Calculated properties

r2SCAN+rVV10 run on Mg₄Te₃S (Pmm2, orthorhombic) finished: vibrational Helmholtz energy A_vib at 50 K = 32 meV per atom, vibrational Helmholtz energy A_vib at 100 K = 27 meV per atom, vibrational Helmholtz energy A_vib at 200 K = 7 meV per atom, vibrational Helmholtz energy A_vib at 298 K = -24 meV per atom, vibrational Helmholtz energy A_vib at 600 K = -162 meV per atom, vibrational Helmholtz energy A_vib at 1000 K = -404 meV per atom
DFT-r2SCAN run on Sr₃CdIrO₆ (R3̄c, rhombohedral) finished: vibrational Helmholtz energy A_vib at 50 K = 50 meV per atom, vibrational Helmholtz energy A_vib at 100 K = 48 meV per atom, vibrational Helmholtz energy A_vib at 200 K = 35 meV per atom, vibrational Helmholtz energy A_vib at 298 K = 14 meV per atom, vibrational Helmholtz energy A_vib at 600 K = -91 meV per atom, vibrational Helmholtz energy A_vib at 1000 K = -288 meV per atom